Simulation summary

Crystal; Symmetry; Functional; Result
3C-SiC; #216; PBEsol; "unit cell volume 83.14 Å³; number of formula units Z 4"
TaCl4; #12; HSEsol; "unit cell volume 538.8 Å³; number of atoms in the cell 20"